Simulation summary

* Sc13Al2 in P-1: r²SCAN conventional cell volume (Z = 1) 355.7 Å³
* Fe9AlZn2 in P-3m1: GGA-PBEsol unit-cell volume 138.4 Å³, number of formula units Z 1
* Ti4InN2S in P-6m2: PET-OMat-S (machine-learned potential) cell volume V 107.5 Å³, number of formula units Z 1
* Cd3Hg2Se2Te3 in Cm: HSE cell volume V (20 atoms) 656.7 Å³